DFT results

Compound	Symmetry	Theory	N-type doping limit below the conduction-band bottom [eV]	P-type doping limit above the valence-band top [eV]	Lower doping limit [eV]
ScIn3S6	R3	the study of doping limits (r2SCAN, against HSE06's band edges)	-0.17	0.80	-0.17